First-principles data

According to PET-OMat-S (machine-learned potential), a Hf₂NbVN₄(010) slab in No. 8 (4.7 Å thin film) has a surface energy γ of 2.37 J/m².
At the r2SCAN+rVV10 level, the (110) surface of Cs2CdPb in Cmcm shows a surface energy γ of 0.30 J/m².
At the r2SCAN+rVV10 level, a beta-Sr₂GeN₂(001) slab shows a surface energy γ of 0.84 J/m².
At the r2SCAN level, a BaAg₂HgF₆(001) slab in No. 65 shows a surface energy γ of 0.29 J/m².
At the PBEsol level, a HgZn₁₀Tl(100) slab in No. 141 shows a surface energy γ of 0.75 J/m².
At the r2SCAN level, a SrGeF₆(01-12) slab in No. 148 (F termination above 2 F) shows a surface energy γ of 0.33 J/m².
At the r2SCAN+rVV10 level, a Ca₂IrO₅(100) slab in No. 62 (remark: perhaps lowered by a distortion) shows a surface energy γ of 1.05 J/m².
According to r2SCAN, the (010) surface of Pb4ZnTiNb2O12 in Pm has a surface energy γ of 0.53 J/m².
According to r2SCAN, a Ni₇Ir(331) slab in No. 225 has a surface energy γ of 2.44 J/m².
According to r2SCAN, a Ba₂Sc₂O₅(010) slab in No. 65 has a surface energy γ of 0.80 J/m².
According to r2SCAN, the (100) surface of RbPb26Se26F in Fm-3m has a surface energy γ of 0.21 J/m².
At the r2SCAN level, the (111) surface of C15 HfCo2 in Fd-3m shows a surface energy γ of 2.70 J/m².
At the r2SCAN level, a Pt₇Cu(110) slab in No. 225 shows a surface energy γ of 1.98 J/m².
According to r2SCAN, the (10-12) surface of CaHf2N3 in P-3m1 has a surface energy γ of 1.36 J/m².
According to r2SCAN, an Er₂Ru₃Ge₅(101) slab in No. 72 (Ru termination above Ge) has a surface energy γ of 1.32 J/m².
At the r2SCAN level, the (110) surface of Lu8Y7VO24 in P-3m1 (remark: may be polar) shows a surface energy γ of 1.06 J/m².
At the r2SCAN level, a ScHfOs₂(311) slab in No. 225 shows a surface energy γ of 2.61 J/m².
According to PET-OMAD-S (machine-learned potential), the (11-20) surface of GaAl4N2As3 in R3m (7.3 Å film) (remark: doubtful: the cells may differ in a second way, such as a distortion that only some of them made, so their differences needn't come from the stated change) has a surface energy γ of 0.19 J/m².
According to MACE-MPA-0 (machine-learned potential), the (110) surface of TaMnCo2 in Fm-3m (8.3 Å film) has a surface energy γ of 2.02 J/m².
At the r2SCAN level, an Ir₃Ge₇(111) slab in No. 229 shows a surface energy γ of 0.97 J/m².
At the r2SCAN level, the (110) surface of rutile GeO2 in P42/mnm (ending in O over Ge2O2) shows a surface energy γ of 1.19 J/m².
At the PBEsol level, the (0001) surface of NbAlB4 in P6/mmm shows a surface energy γ of 1.65 J/m².
At the r2SCAN level, the (110) face of CuZnGaO₂(SO₄) in No. 9 (remark: may be polar) shows a surface energy γ of 0.31 J/m².
According to SevenNet-l3i5 (machine-learned potential), a HfTaB₄(11-20) slab in No. 191 (7.8 Å thin film) has a surface energy γ of 2.19 J/m².
At the CHGNet 0.3.0 (machine-learned potential) level, a MgPd₂Ga(110) slab in No. 225 (6.5 Å thin film) shows a surface energy γ of 0.46 J/m².
At the r2SCAN+rVV10 level, the (100) surface of Y4NCl5 in C2/m shows a surface energy γ of 0.30 J/m².
According to PET-OMat-S (machine-learned potential), a CaAu₃Zn₃(0001) slab in No. 176 (10.5 Å thin film) has a surface energy γ of 0.66 J/m².
At the r2SCAN level, the (20-1) surface of Nb8Mn12Be3Al in P2/m shows a surface energy γ of 2.51 J/m².
At the r2SCAN level, a Bi₂(SeO₃)₃(100) slab in No. 14 (O termination above Se) shows a surface energy γ of 0.23 J/m².
According to r2SCAN+rVV10, a Tl₃AsSe₃(10-11) slab in No. 160 has a surface energy γ of 0.26 J/m².
According to r2SCAN, a HfRe₃CoIr₃(20-21) slab in No. 187 has a surface energy γ of 2.52 J/m².
According to r2SCAN, a BaRe₂O₈·H₂O(010) slab in No. 2 (half a plane of O₂H₄ termination above O) has a surface energy γ of 0.28 J/m².